DFT results

At the r2SCAN level, the (100) surface of Ba2ZnGe2OS6 (P-421m) (ending in S over Ba) shows an outer atoms move out from slab middle (S) of -0.30 Å. According to r2SCAN+rVV10 shifted to the HSE06 gap, C13H14Cl2SiZr (#2) has a refractive index at long wavelengths of 1.83, an electronic permittivity of 3.36, a refractive index at 589 nm of 1.88, a birefringence at long wavelengths of 0.031, a birefringence at 589 nm of 0.028 and a Abbe number of 25. According to r2SCAN+U shifted to the HSE06 gap, iron tetrafluoride (FeF4) (#19) has an onset of direct absorption at 1 per μm of 3.19 eV, a theoretical onset above band gap of 0.04 eV, an onset of direct absorption at 10 per μm of 3.53 eV, a direct absorption at 589 nm of 0.00 per μm and an efficiency of an ideal solar cell 0.5 μm thick by direct absorption of 2.8 %. According to r2SCAN, Ca8AgZn2 (C2/m) has a mean Bader charge (Ca) of 1.13 e, a mean Bader charge (Ag) of -3.01 e and a mean Bader charge (Zn) of -3.01 e. According to r2SCAN, Ba2ThTcO6 (#225) has an energy above hull of 55 meV/atom, a cohesive energy of 6.34 eV/atom, a density of 7.35 g/cm³ and a formation energy with spin-orbit coupling of -3.006 eV/atom. According to PBEsol, TiRu2Ga (#225) (in the unit cell of TiCo2Ga) has a density of states within about 0.2 eV of the Fermi level of 0.785 states/eV per atom, a mean Fermi velocity of 3.753 10⁵ m/s, a shear modulus (Hill average) of 147.4 GPa, a Young's modulus (Hill average) of 396.6 GPa, an elastic constant C11 of 577.0 GPa and an elastic constant C12 of 353.0 GPa. According to PET-OMat-S (machine-learned potential), a neutral Ru vacancy (site 1 of 3) in TiRu5Al4 (P4/mmm) (40-atom cell, from the pure elements) has a defect formation energy of 1.20 eV. At the GW (G₀W₀@r2SCAN) level, magnesium acetylide (MgC2) (#136) (biaxially strained by +0.75% in the (110) plane) shows a theoretical smallest direct gap of 5.074 eV. According to HSE06, Ba3STe2 (#164) has a density of 4.873 g/cm³, a mean distance to the nearest neighbour of 3.381 Å, a lattice constant a of 4.812 Å, a lattice constant c of 11.88 Å and a mean distance from Te to its 6 nearest neighbours of 3.481 Å. At the r2SCAN+U+rVV10 level, NH4CuPO4·H2O (#14) shows an electrons per atom (filled shells, P 3p) of 1.1, a band centre from the valence band top (filled shells, P 3p) of -4.88 eV, an electrons per atom (filled shells, O 2p) of 5.1 and a band centre from the valence band top (filled shells, O 2p) of -3.04 eV. At the r2SCAN level, VPd12Au3 (#123) shows a states at the Fermi level per eV per atom of its element (V 3d) of 1.68, a states at the Fermi level per eV per atom of its element (Pd 4d) of 1.21 and a states at the Fermi level per eV per atom of its element (Au 5d) of 0.28. According to HSEsol+SOC, W2Ru5Ir (#38) has a density of states within about 0.2 eV of the Fermi level of 0.595 states/eV per atom. According to r2SCAN+U+rVV10, the (100) surface of C6H12N2NiO6 (P21) (ending in H (out of CH2) over half a plane of H, OH (out of COH), C (out of COH), half a plane of H, CH (out of CH2), C, H and N, from the bulk band edges) has a surface ionization energy of 5.45 eV. At the r2SCAN+rVV10 shifted to the HSE06 gap level, K6O2S (#12) shows a refractive index at 589 nm (along b) of 1.89, a refractive index at 589 nm (nearly perpendicular to the bc plane) of 1.94 and a refractive index at 589 nm (at 7° from c) of 1.96. According to r2SCAN, Cs5Co9ZnAs10 (I-4) has a largest atomic moment of 1.30 μB, a magnetisation of 0.00 T, a size of the spin polarisation at Fermi level of 0.00 % and a lead of parallel spins over the best other order of -15 meV per magnetic atom. At the r2SCAN+rVV10 level, RbNd2CuSeS3 (Cmcm) shows an electron mass (along a) of 0.32 m_e, an electron mass (along b) of 0.99 m_e and an electron mass (along c) of 2.7 m_e.